Compound, System, Theory, Lattice thermal conductivity (a) [W/(m K)], Lattice thermal conductivity (b) [W/(m K)], Lattice thermal conductivity (c) [W/(m K)]
xenotime TbPO4, at T = 600 K, r²SCAN, 6.8, 6.8, 9.2